* GeOSe [P2$_1$/c, no. 14]: r2SCAN+rVV10 Ge-projected ⟨ω$_{ph}$⟩ 249 cm⁻¹, O-projected ⟨ω$_{ph}$⟩ 450 cm⁻¹, Se-projected ⟨ω$_{ph}$⟩ 144 cm⁻¹
* Ti$_4$RhAg [P4/mmm, no. 123]: MACE-MPA-0 (machine-learned potential) lowest zone-center optical phonon frequency (negative if imaginary) 88.49 cm⁻¹
* Li$_{11}$Co$_2$O$_8$ [Pmm2, no. 25]: r2SCAN+U mean atomic volume 9.2 Å³/atom
* BaTiO$_3$ (barium titanate) [C222$_1$, no. 20]: r2SCAN shifted to the HSE06 gap long-wavelength index of refraction 2.19, ε$_∞$ 4.79, optical constant n at 589 nm 2.26, birefringence Δn at long wavelengths 0.062, 589 nm birefringence 0.074, Abbe number (ν$_d$) 22; vs experimental value: BaTiO3 (P4mm): electronic permittivity = 5.8 (square of refractive index); BaTiO3 (phase not stated): refractive index = 2.4 (single crystal, at 589 nm, described as isotropic), size of the birefringence = 0.061 (single crystal, at 546 nm, melt-grown, ferroelectric phase)
* La$_3$Mg$_2$Zn$_9$ [Immm, no. 71]: r²SCAN spectral reflectance R(λ) at 450 nm 64 %, spectral reflectance R(λ) at 550 nm 62 %, spectral reflectance R(λ) at 633 nm 63 %, spectral reflectance R(λ) at 650 nm 63 %
* TmCuSi [P6$_3$/mmc, no. 194], (10$\bar{1}$0) face, outermost layer CuSi, subsurface 2 Tm: r²SCAN outward relaxation of surface Cu atoms relative to the slab center -0.09 angstrom, outward relaxation of surface Si atoms relative to the slab center -0.07 angstrom
* BiVO$_2$(SeO$_3$)$_2$ [P2$_1$/c, no. 14], r²SCAN-relaxed geometry: HSE (remark: it relaxed far from the starting structure) calculated electronic band gap 3.47 eV
* NaMnMoF$_6$ [P$\bar{3}$1c, no. 163]: r2SCAN+U d$_{NN}$(Mo–F) 2.07 angstrom, d$_{NN}$(Mn–F) 2.13 angstrom, d$_{NN}$(Na–F) 2.33 angstrom
* Hf$_2$PdNi$_3$Al$_2$ [P$\bar{4}$m2, no. 115]: r2SCAN-L mean atomic volume 14.5 Å³/atom
* NaTbO$_2$ [I4$_1$/amd, no. 141]: r²SCAN d$_{NN}$(Tb–O) 2.30 angstrom, d$_{NN}$(Na–O) 2.32 angstrom
* Ti3Cu4 [I4/mmm], -2% biaxial strain in the (001) plane: EAM (force field) (remark: doubtful: it relaxed to a cell whose proportions differ from the given one's by over 8%) energy relative to the unstrained structure 2.408 meV/atom, average in-plane normal stress (+ tensile, − compressive) -1.259 GPa
* Bi$_2$TeI [R$\bar{3}$m, no. 166], electron carriers: HSE06+SOC thermoelectric power (TEP) at 900 K with doping of 1e+18 per cubic centimetre 10 μV K⁻¹, thermoelectric power (TEP) at 900 K with doping of 1e+21 per cubic centimetre -53 μV K⁻¹
* In$_2$Al$_3$As$_3$Bi$_2$ [Imm2, no. 44], lattice fixed to that of In$_2$Al$_3$As$_3$Sb$_2$: r²SCAN lowest zone-center optical phonon frequency (negative if imaginary) 19.47 cm⁻¹
* MoTeS [R3m, no. 160]: r2SCAN+rVV10 shifted to the HSE06 gap long-wavelength index of refraction 3.79, ε$_∞$ 14.4, optical constant n at 589 nm 4.83, birefringence Δn at long wavelengths 0.830, 589 nm birefringence 1.433, direct optical absorption onset E$_{onset}$ at 1 μm⁻¹ 1.80 eV
* Hf$_2$CuAuGa$_2$ [P3m1, no. 156]: r²SCAN bare intraband plasma frequency ħω_p 2.59 eV, unscreened plasma energy (minimum over polarisation directions) 2.00 eV, ħω of the lowest plasmon 13.88 eV, solar absorptance at zero transmittance 48 %, VLT (10 nm film) 22 %, width of the energy range where the principal components of Re ε differ in sign 0.00 eV
* LaScHfO$_5$ [C2/m, no. 12]: r²SCAN heat of formation -3.79 eV per atom
* Na$_4$Y$_3$NpSe$_8$ [R$\bar{3}$m, no. 166]: r2SCAN+rVV10 m$_e$* (DOS) 1.1 m_0, conduction band effective density of states N$_c$ at 300 K 2.8e+19 cm⁻³, energy offset of the next same-spin conduction band 0.00 eV, hole eff. mass 1.6 m_0, hole density-of-states effective mass 4.8 m_0, N$_V$ (300 K) 2.7e+20 cm⁻³
* Mg$_{12}$PtIn$_3$ [P4/mmm, no. 123]: r²SCAN ρλ along the worst axis 13.9 ×10⁻¹⁶ Ω m²
* LiLa(CO3)2 [C2/c]: r²SCAN average QTAIM charge of Li 0.90 e, average QTAIM charge of La 2.33 e, average QTAIM charge of C 2.39 e, average QTAIM charge of O -1.33 e
* ScVSbO$_6$ [C2/c, no. 15]: r2SCAN+U EFG V$_{zz}$ (Sc) 2.10 ×10²¹ V/m², electric field gradient asymmetry η at the scandium nucleus 0.89, unsigned quadrupole coupling constant (QCC) of Sc 11.2 MHz, highest zero-field quadrupole resonance frequency of the Sc nuclei 2.20 MHz, EFG V$_{zz}$ (V) 7.37 ×10²¹ V/m², electric field gradient asymmetry η at the vanadium nucleus 0.13
* NiAs-type IrSn, biaxial ε$_∥$ = +1.5%, (11$\bar{2}$0) plane: GGA-PBEsol lowest zone-center optical phonon frequency (negative if imaginary) 101.2 cm⁻¹
* NaAlSi [P4/nmm]: PET-OMAD-S (machine-learned potential) (remark: without LO-TO splitting) highest Γ-point phonon frequency 393 cm⁻¹
* Y$_4$Sb$_2$AsTe [P2/m, no. 10]: r2SCAN+rVV10 ρλ along the worst axis 30.4 ×10⁻¹⁶ Ω m²
* Cs$_2$ZnGe$_3$S$_8$ [P2$_1$/c, no. 14]: GGA-PBE heat of formation -0.74 eV per atom